Crystal  Space group  Case  Method  Remark  Result
Sr₂Bi₂O₇  Imma  -2.4% uniaxial deformation along [001], cell otherwise fixed  DFT-r2SCAN  -  energy relative to the unstrained structure 5.625 meV/atom; uniaxial stress (+ tensile, − compressive) -5.058 GPa
Hg₃ZnSTe₃  R3m  under biaxial strain of +1.2% in the (112̄0) plane  DFT-PBEsol  -  energy relative to the unstrained structure 1.871 meV/atom; mean biaxial stress (tension positive) 0.823 GPa
Mg2Si  Fm-3m  -3.6% uniaxial strain along [001]  PET-MAD-S 1.6 (machine-learned potential)  -  energy relative to the unstrained structure 10.82 meV/atom; uniaxial stress (+ tensile, − compressive) -4.594 GPa
Pd7In  I4/mmm  +1% uniaxial strain along [100]  PET-MAD-S 1.6 (machine-learned potential)  -  energy relative to the unstrained structure 0.412 meV/atom; uniaxial stress (+ tensile, − compressive) 0.821 GPa
36H-SiC  -  +3% strain applied along the [0001] axis  EDIP (force field)  -  energy relative to the unstrained structure 11.70 meV/atom; uniaxial stress (+ tensile, − compressive) 12.03 GPa
beta-tridymite SiO₂  P6₃/mmc  [112̄0], [0001] shear strain component = +1.5%  DFT-r2SCAN  -  energy relative to the unstrained structure 0.632 meV/atom; shearing stress (τ) 0.740 GPa
InAlPSb  Pmm2  -3% biaxial strain in (001), no Poisson relaxation  DFT-r2SCAN  -  energy relative to the unstrained structure 23.06 meV/atom; mean biaxial stress (tension positive) -4.805 GPa
TiSi₃C₄  P3m1  +0.8% strain applied along the [11̄00] axis  DFT-PBEsol  -  energy relative to the unstrained structure 0.776 meV/atom; uniaxial stress (+ tensile, − compressive) 2.979 GPa
γ′-TiCo₃  -  +2.4% strain applied along the [111] axis  DFT (LDA)  doubtful  energy relative to the unstrained structure 7.962 meV/atom; uniaxial stress (+ tensile, − compressive) 9.933 GPa
LaIrAs  I4₁md  under biaxial strain of +2% in the (100) plane  PET-MAD-S 1.6 (machine-learned potential)  -  energy relative to the unstrained structure 7.387 meV/atom; mean biaxial stress (tension positive) 2.613 GPa
Ru₂Al₃  I4/mmm  +0.75% strain applied along the [100] axis  DFT-PBEsol  -  energy relative to the unstrained structure 0.643 meV/atom; uniaxial stress (+ tensile, − compressive) 2.039 GPa
Ti4CoNiAl5  Pm  -2% biaxial strain in the (010) plane  HISS  doubtful  energy relative to the unstrained structure 11.21 meV/atom